First-principles data

Calculations on Ti3ZrNb2GeSi2 (Amm2) with r²SCAN yield a unit-cell volume (18 atoms) of 298.1 Å³.